First-principles data

compound; theory; peak figure of merit with electrons at 900 K for the lattice scaled from 300 K
parsonsite (Pb2UO2(PO4)2); derived from AMSET without the carriers' screening of phonons (r2SCAN's bands fitted to HSE06's, with spin-orbit coupling), and from the phonons' Boltzmann equation (r2SCAN); 0